Computed values

* ZrPt3Al2 (space group P63/mmc), (10-14) surface, ending in Al over Pt: r2SCAN meta-GGA electron work function 4.41 eV
* monoclinic CuAl (112̄) on a t-ZrO₂ (100) substrate, coincidence cell 2: r2SCAN+rVV10 (remark: this method failed a lab check: work of separation) ideal work of separation 1.50 J/m2
* rhombohedral TlLa₇Cl₁₂ (space group R3̄): r2SCAN+rVV10 ΔE_hull 90 meV per atom, cohesive energy (E_coh) 4.67 eV per atom, density 4.30 g/cm3, formation energy with SOC -2.295 eV per atom
* cubic Gd₃GaO (space group Pm3̄m): DFT (PBEsol) near-Fermi-level density of states (DOS, window half-width ≈ 0.4 eV) 1.429 states/eV per atom, DOS spin polarization near EF -62.85 %, highest spin magnetic moment among all atomic sites 6.788 Bohr magnetons
* tetragonal Hf₄GaAl (space group P4/mcc): r2SCAN meta-GGA calculated band gap with SOC 0.00 eV
* Hf3Co2Cu (space group P4/mmm): v2-sregTM near-Fermi-level density of states (DOS, window half-width ≈ 0.2 eV) 0.863 states/eV per atom
* trigonal Sb₄SiTe₇ (space group P3̄m1): r2SCAN + SOC (remark: The undoped crystal's own electrons and holes change the coefficient by 10 μV/K or more up to 10¹⁸ per cm³ at 300 K, up to 10¹⁹ at 600 K and up to 10²⁰ at 900 K, and the second set's often at heavier doping and lower temperature too. Those values hang on the gap, and on giving electrons and holes the same relaxation time. r2SCAN usually makes a gap too narrow. HSE06 gives these bands a gap of 0.08 eV) undoped conductivity σ divided by scattering time τ at 300 K 0.50 ×10¹⁸ per Ω m s, undoped conductivity σ divided by scattering time τ at 600 K 2.2 ×10¹⁸ per Ω m s
* monoclinic Ca₂YNbO₆ (space group P2₁/c): r2SCAN meta-GGA r2SCAN band gap without spin-orbit coupling 3.97 eV
* tetragonal GaAl₄ (space group I4/m), spin-orbit: if heavy: r2SCAN meta-GGA electrical resistivity of a square nanowire 8 nm wide at 300 K (r2SCAN, with any SOC correction) 10.0 μΩ-cm
* tetragonal YAgOTe (space group P4/nmm), conduction electrons: r2SCAN + SOC S (300 K, doping 1e+18 cm⁻³) -585 μV K⁻¹, S (300 K, doping 1e+19 cm⁻³) -397 μV K⁻¹, S (300 K, doping 1e+20 cm⁻³) -240 μV K⁻¹, S (300 K, doping 1e+21 cm⁻³) -99 μV K⁻¹
* tetragonal Ce₂Sc₂Si₂C (space group I4/mmm): r2SCAN meta-GGA volume 22.1 A^3/atom
* orthorhombic Y₅ZrIr₆ (space group Cmmm): r2SCAN meta-GGA density of states at the Fermi level 0.36 per eV per atom
* monoclinic BaSrZnB₂O₆ (space group Cm): r2SCAN+D3(BJ) lowest optical phonon frequency at Γ (imaginary shown as negative) 97.23 cm^-1, mean clamped-ion dielectric constant 3.318, long-wavelength refractive index n∞ averaged over polarisation directions 1.821
* rhombohedral Ag₂TeBr₆ (space group R3̄): rev-vdW-DF2 Voigt–Reuss–Hill shear modulus 7.59 GPa, aggregate Young's modulus Y (VRH) 19.97 GPa, second-order elastic constant C11 34.58 GPa, second-order elastic constant C12 16.95 GPa, second-order elastic constant C13 10.99 GPa
* AgGaO2 (space group Pna21): r2SCAN meta-GGA net spin moment 0.00 Bohr magnetons per atom
* Cu2CdSiSe3S (space group Cm), Se vacancy, site 2a at 0.64 0 0.22: r2SCAN with HSE06 band edges unpaired-spin count for q = +2 0.00, unpaired-spin count for q = 0 0.00, unpaired-spin count for q = -1 1
* tetragonal PbFe₂S₄ (space group I4/m): GW (G0W0 from r2SCAN) calculated electronic band gap 1.30 eV
* rhombohedral ZnPdF₆ (space group R3̄): r2SCAN meta-GGA modulus of rigidity (G) 30 GPa, Young's modulus (Y) 72 GPa
* rhombohedral BiZnO₃ (space group R3), V_Zn center, 3a site at x = 0, y = 0, z = 0.77, in equilibrium with the competing phases the host would decompose into: r2SCAN with HSE06 band edges (remark: further charges may be stable) formation energy E_f of the defect with charge +4 for a Fermi level at the top of the valence band -2.71 eV, formation energy E_f of the defect with charge +2 for a Fermi level at the top of the valence band -1.09 eV, formation energy E_f of the defect with charge 0 for a Fermi level at the top of the valence band 0.89 eV, formation energy E_f of the defect with charge -2 for a Fermi level at the top of the valence band 2.05 eV
* tetragonal AgH₄MoNSe₄ (space group I4̄), lattice fixed to that of AgH₄MoNS₄: HSE06+D3 lowest optical phonon frequency at Γ (imaginary shown as negative) -175.0 cm^-1
* cubic potassium niobate: r2SCAN meta-GGA dE_g/dP 12.3 meV/GPa, calculated hydrostatic deformation potential of the gap (dE_g/dlnV) -2.40 eV, calculated direct-gap volume deformation potential aV -2.19 eV, K 195 GPa; vs experiment: KNbO3 (orthorhombic, Amm2): bulk modulus 143 GPa (300 K, isothermal, Murnaghan fit up to 12 GPa, X-ray diffraction under pressure)
* rhombohedral Sc₂AsP (space group R3̄m): DFT (PBEsol) volume 18.9 A^3/atom
* rhombohedral Ta₃Sb(PO₄)₆ (space group R3), hole transport: r2SCAN + SOC (remark: The holes are so heavy that they may hop rather than move in bands, which the calculation assumes) maximum S²σ/τ at 300 K 3.4 ×10¹⁰ W/(m K² s), maximum S²σ/τ at 600 K 2.0 ×10¹⁰ W/(m K² s), maximum S²σ/τ at 900 K 1.3 ×10¹⁰ W/(m K² s)
* orthorhombic SiSO (space group I2₁2₁2₁): DFT (PBEsol) volume 18.3 A^3/atom
* tetragonal La₂TcPt₃Si₄ (space group P4̄m2): r2SCAN meta-GGA avg. Bader vol. (La) 20.0 Å³, avg. Bader vol. (Tc) 18.9 Å³, avg. Bader vol. (Pt) 23.7 Å³, avg. Bader vol. (Si) 12.9 Å³
* cubic NbRhGe (space group F4̄3m), N_Ge center: HSE06 hybrid DFT trap level Et − Ev (+/-) 0.94 eV, trap depth Ec − Et (+/-) 0.40 eV, trap level Et − Ev (-/2-) 1.02 eV, trap depth Ec − Et (-/2-) 0.32 eV, trap level Et − Ev (2-/3-) 1.11 eV, trap depth Ec − Et (2-/3-) 0.24 eV
* Ag2SnSe3 (space group Imm2), Sn on Ag's site, in the growth that favours it most: r2SCAN+rVV10 with HSE06 band edges formation energy for EF in the middle of the band gap 1.06 eV
* rhombohedral Al₃RhS₆ (space group R3̄): r2SCAN meta-GGA high-frequency dielectric constant ε∞ 9.59, phonon contribution to the static permittivity 6.05, refractive index 3.10, optical birefringence 0.491, reflectance R (hν < Eg) 0.262, electronic polarisability 31.0 Å³ per formula unit
* CaFeF5 (space group C2/c): r2SCAN+U mean-field transition temperature TMF 146 K, TCW -151 K, spin wave (SW) bandwidth WSW 15 meV, fastest spin-wave speed 8.7 km s⁻¹; vs experiment: CaFeF5 (P21/c): Curie-Weiss temperature -202 K (powder, magnetic susceptibility)
* orthorhombic IrSbS (space group Pbca), Hᵢ center: r2SCAN with HSE06 band edges trap level Et − Ev (+/-) 1.68 eV, trap depth Ec − Et (+/-) 0.41 eV
* Cu2CdGeTe3Se (space group Cm): r2SCAN meta-GGA bulk modulus B 54 GPa
* hexagonal Zr₅Ge₃N (space group P6₃/mcm): r2SCAN meta-GGA distance between the nearest zirconium and nitrogen atoms 2.33 Å, distance between the nearest zirconium and germanium atoms 2.81 Å